First-principles data

IrPtP4 (Pbca), temperature: 300 | DFT (r2SCAN) | share of the heat-carrying phonons' scattering that is by four-phonon collisions at 300 K by the Boltzmann equation in r2SCAN: 1.8 % | free path beyond which half of the heat is carried at 300 K by the Boltzmann equation in r2SCAN: 258.8 nm
BeAlB (F-43m), temperature: 300, grain: 1 | DFT (r2SCAN) | share of the heat-carrying phonons' scattering that is by four-phonon collisions at 300 K by the Boltzmann equation in r2SCAN: 5.3 % | free path beyond which half of the heat is carried at 300 K by the Boltzmann equation in r2SCAN: 77.5 nm